Computed values

formula	space group	case	method	remark	surface energy [J/m²]
Y$_{3}$Ag$_{3}$Ga$_{8}$(123) slab	Immm	Ga termination above Ga and YAgGa	r2SCAN meta-GGA	-	1.03
T1-Mo$_{5}$Si$_{3}$(310) slab	-	-	r2SCAN meta-GGA	-	2.68
Cd2SiO4	Pnma	(210) surface	r2SCAN meta-GGA	-	0.70
NbCuAu7In	Cm	(100) surface	r2SCAN meta-GGA	-	1.17
BaCoTaO$_{5}$(010) slab	C2/c	9.5 Å film	DFT (PBEsol)	-	1.36
Ba$_{3}$Sr$_{2}$Ca(100) slab	Cmmm	16.6 Å film	PET-OMAD-S (machine-learned potential)	-	0.25
CoPt$_{2}$Al$_{4}$(10-11) slab	R-3m	10.7 Å film	r2SCAN meta-GGA	-	1.95
Ca$_{2}$PtSi$_{3}$(111) slab	Fmmm	-	r2SCAN meta-GGA	-	1.03
alpha-LiSiON(010) slab	-	-	r2SCAN meta-GGA	-	0.74
GaSn$_{2}$Br$_{5}$(211) slab	I4/mcm	-	r2SCAN+rVV10	-	0.23
CaZn$_{2}$Sn$_{2}$(100) slab	I4/mmm	4.5 Å film	DFT (PBEsol)	-	0.59
Li2Ta5Ru3Ir3Al2Sn3	C2	(20-1) surface	r2SCAN meta-GGA	may be polar	2.33
Li$_{2}$In$_{3}$Bi$_{3}$(10-17) slab	R3m	-	r2SCAN meta-GGA	-	0.35
Pb$_{3}$GeS$_{4}$(101) slab	I4/mmm	-	r2SCAN+rVV10	-	0.29
V4AgTe8	F-43m	(001) surface, 5.4 Å film	MACE-MPA-0 (machine-learned potential)	-	0.20
Mg$_{2}$RhAg(103) slab	P4/mmm	-	r2SCAN meta-GGA	-	1.22
YbMn4Al8	I4/mmm	(110) surface, ending in half a plane of Mn over 2 Al	r2SCAN meta-GGA	-	1.74
LaNb2Al4	I4/mmm	(100) surface, 14.0 Å film	PET-MAD-S 1.6 (machine-learned potential)	-	1.70
Mn$_{5}$Co$_{2}$(11-20) slab	R-3m	-	r2SCAN meta-GGA	-	2.05
MnCoAs(101) slab	Pnma	-	r2SCAN meta-GGA	-	1.29
Rb$_{2}$KBi$_{3}$O$_{9}$(201) slab	P4/mmm	-	r2SCAN meta-GGA	-	0.78
ThRuZnH$_{2}$(10-10) slab	P6$_{3}$/mmc	-	DFT (PBEsol)	-	1.35
Mg$_{4}$P$_{6}$N$_{12}$Se(110) slab	I-43m	half a plane of P termination above 2 N	r2SCAN meta-GGA	-	2.52
Y$_{3}$Cu$_{4}$Si$_{4}$(001) slab	Immm	-	r2SCAN meta-GGA	-	1.67
Ta$_{2}$S$_{3}$(110) slab	P2$_{1}$/m	11.4 Å film	r2SCAN+SOC	doubtful: it includes the strain energy of another functional's geometry	1.51
ScO(111) slab	Fm-3m	-	r2SCAN meta-GGA	-	1.14
Y$_{2}$Ni$_{2}$Sn(001) slab	Immm	no spin	r2SCAN+rVV10	-	1.45
Ta$_{2}$Co$_{2}$AlGe(110) slab	P-4m2	-	r2SCAN meta-GGA	-	2.40
La$_{2}$RuN$_{3}$(103) slab	Immm	-	r2SCAN meta-GGA	-	1.38
Ti2Si	I4/mcm	(111) surface	r2SCAN meta-GGA	-	2.45
HgSnBi$_{2}$(110) slab	Fm-3m	10.8 Å film	r2SCAN meta-GGA	-	0.17
TlO(OH)	Pmn2$_{1}$	(120) face	r2SCAN meta-GGA	-	0.68